Calculated properties

With RPBE, we obtain for beta-pyrochlore KOs2O6 a unit cell volume (Z = 8) of 1079 Å³ and a volume per atom of 14.98 Å³. With optB86b-vdW, we obtain for Pd5Ag2Se in No. 107 a unit cell volume (16 atoms) of 257.5 Å³. With MACE-MPA-0 (machine-learned potential), we obtain for β-Cr2N in P-31m a unit cell volume (9 atoms) of 84.11 Å³ and a volume per atom of 9.346 Å³. With MEAM (force field), we obtain for TiV5 in C2/m a unit cell volume (12 atoms) of 172.8 Å³. With r2SCAN+rVV10, we obtain for Zr3B4 in No. 71 a unit cell volume of 169.0 Å³ and a number of atoms in the cell of 14. Calculations on Zr3Hf3Ge2Si in No. 189 with HSE06 yield a unit cell volume of 176.7 Å³ and a number of atoms in the cell of 9. Calculations on Hf2ZrTiO8 in No. 111 with MACE-MPA-0 (machine-learned potential) yield a unit cell volume of 132.5 Å³, a number of formula units Z of 1 and a volume per atom of 11.04 Å³. With PET-OMat-S (machine-learned potential), we obtain for A15 V3Pb in Pm-3n a unit cell volume (8 atoms) of 127.0 Å³ and a volume per atom of 15.88 Å³. Calculations on C2H3AuClN in No. 11 with rVV10 yield a unit cell volume (Z = 2) of 223.1 Å³ and a volume per atom of 13.95 Å³. With WC, we obtain for NaLi2BiCl6 in No. 146 a unit cell volume (hexagonal axes) of 704.5 Å³, a number of formula units Z of 3 and a volume per atom of 23.48 Å³. Calculations on Li2CoN in No. 123 with r2SCAN yield a unit cell volume (4 atoms) of 57.72 Å³. With r2SCAN+rVV10, we obtain for As in No. 14 a unit cell volume of 94.29 Å³ and a number of atoms in the cell of 4. Calculations on RbTl2TaBr8 in No. 10 with r2SCAN+rVV10 yield a unit cell volume of 421.8 Å³, a number of atoms in the cell of 12 and a volume per atom of 35.15 Å³. Calculations on ordered SrZr0.5Ti0.5O3 in No. 38 with PBE yield a unit cell volume of 273.1 Å³, a number of atoms in the cell of 20 and a volume per atom of 13.65 Å³. With PET-OMat-S (machine-learned potential), we obtain for WTiSi2 in Pmc21 a unit cell volume (8 atoms) of 115.9 Å³. With r2SCAN+rVV10, we obtain for wurtzite BeSe in No. 186 a unit cell volume of 68.68 Å³ and a number of atoms in the cell of 4. With EAM (force field), we obtain for Ti3Pd5 in No. 123 (remark: doubtful: it relaxed to a cell whose proportions differ from the given one's by over 8%) a unit cell volume of 131.1 Å³ and a number of atoms in the cell of 8. Calculations on TiTa8 in No. 139 with PBEsol yield a unit cell volume of 315.0 Å³ and a number of atoms in the cell of 18. Calculations on La6PtI10 in P-1 with r2SCAN+rVV10 yield a unit cell volume (17 atoms) of 679.0 Å³. Calculations on hcp Au with vdW-DF3-opt2 yield a unit cell volume of 35.00 Å³, a number of atoms in the cell of 2 and a volume per atom of 17.50 Å³. With r2SCAN+U, we obtain for V3O4F2 in No. 2 a unit cell volume of 191.3 Å³ and a number of atoms in the cell of 18. Calculations on Gd2Ir6C in No. 225 with r2SCAN yield a unit cell volume of 553.7 Å³ and a number of formula units Z of 4. Calculations on Sc3CuAl2 in No. 123 with HISS yield a unit cell volume of 112.3 Å³ and a number of atoms in the cell of 6. Calculations on Tl2CeGeS4 in No. 10 with r2SCAN+rVV10 yield a unit cell volume of 202.8 Å³ and a number of formula units Z of 1. With vdW-DF3-opt2, we obtain for Bi4CdSe7 in P-3m1 a unit cell volume of 332.9 Å³, a number of formula units Z of 1 and a volume per atom of 27.74 Å³. With r2SCAN, we obtain for Cu13Al2SnS16 in I-42m a unit cell volume of 1154 Å³ and a number of formula units Z of 2. With PBE, we obtain for Cu2ClI in R-3m a unit cell volume (hexagonal axes, 12 atoms) of 246.0 Å³. With r2SCAN+U+rVV10, we obtain for Co2ClF3 in P2/m a unit cell volume (Z = 12) of 990.0 Å³. Calculations on ordered Cs0.5K0.5CdSb in No. 164 with HSE06 yield a unit cell volume of 228.6 Å³ and a number of atoms in the cell of 6. With rev-vdW-DF2, we obtain for Ni3InN in No. 221 a unit cell volume of 57.76 Å³, a number of atoms in the cell of 5 and a volume per atom of 11.55 Å³. Calculations on ThOs2B3 in Cmmm with r2SCAN yield a unit cell volume of 146.3 Å³, a number of atoms in the cell of 12 and a volume per atom of 12.19 Å³. Calculations on Cs2Rb2K3NaS4 in No. 42 with r2SCAN yield a unit cell volume of 1620 Å³ and a number of formula units Z of 4.